| formula | space group | system | functional | remark | result |
|---|---|---|---|---|---|
| CaCrRhP2 | I-4m2 | - | DFT (r2SCAN) | - | modulus of rigidity (G) 76.7 GPa; modulus of elasticity in tension 187 GPa; Poisson coefficient 0.22; ρ 5.37 g/cc; bulk modulus 111 GPa; Ranganathan–Ostoja-Starzewski anisotropy index 0.11 |
| zinc-blende SiGe | - | nearest-neighbor B_{Si}–P_{Si} pair, an ordered alloy | hybrid DFT (HSE06) | B_Si–P_Si(0) can rearrange into a lower defect | net spin moment at charge 0 0 Bohr magnetons |
| K2CaSi4O10 | P-1 | - | DFT (r2SCAN) | - | effective electron mass at 13° to the b* axis 0.50 m0; me* at 18° from a 0.53 m0; conduction-band effective mass at 18° from the normal to the (001) plane 0.57 m0 |
| CmCl3 | P6_3/m | at 300 K | DFT (r2SCAN) | - | lattice thermal conductivity κL in the a direction 1.6 W m-1 K-1; lattice thermal conductivity along the b axis 1.6 W m-1 K-1; lattice thermal conductivity along the c axis 2.8 W m-1 K-1 |